At the r2SCAN+rVV10 level, InGeTe₃ (P-31m) shows an electron effective mass in the ab plane of 0.43 m₀ and an electron effective mass along c of 0.33 m₀. At the r2SCAN+U level, NiFe₅(PO₄)₆ (P1) shows a me* (15° from [01−1]) of 32 m₀. At the r2SCAN+rVV10 level, RbBeAs (C2/m) shows an electron effective mass along b of 0.46 m₀, a me* (20° from [101]) of 0.47 m₀ and a me* (21° from [10−1]) of 2.2 m₀. According to r²SCAN, Sr₂Cu(SeO₃)₂Cl₂ (P2₁/c) has a me*[100] of 6.7 m₀. According to r²SCAN, 18H-SiC (P3m1) has an electron effective mass in the ab plane of 0.35 m₀. When SiC (4H, P63mc) is measured, the electron mass is 0.42 m_e (in the basal plane, 300 K, average perpendicular to c). According to r2SCAN+rVV10, Li₂InAlTe₄ (I-4) has an electron effective mass in the ab plane of 0.58 m₀ and an electron effective mass along c of 0.56 m₀. At the r2SCAN+rVV10 level, C6H8N2O2 (P-1) shows an electron effective mass along a direction 2° from [100] of 2.1 m₀, a conduction-band effective mass 4° off the ac-plane normal of 21 m₀ and an electron m* at 7° relative to the c axis of 44 m₀. According to r2SCAN+rVV10, LiNpBr₅ (C2/c) has an effective electron mass at 17° to the a* axis of 10 m₀, an electron effective mass along b of 29 m₀ and an electron m* at 17° relative to the c axis of 36 m₀. At the r²SCAN level, BaF₄ (P2₁/m) shows a me* (20° from [101]) of 1.2 m₀. At the r2SCAN+rVV10 level, LiAl(NH₂)₄ (P2₁/c) shows a conduction-band effective mass at 14° from the normal to the (001) plane of 0.53 m₀ and an electron effective mass perpendicular to that direction of 0.49 m₀. According to r2SCAN+rVV10, C₁₅H₁₀N₂OS (P-1) has a me* (8° from [1−10]) of 13 m₀ and a me* (6° from [110]) of 31 m₀. At the r²SCAN level, KSbF₅ (Cm) shows a me*[100] of 1.3 m₀, an electron effective mass along b of 1.6 m₀ and an effective mass of electrons along the ab-plane normal of 6.4 m₀.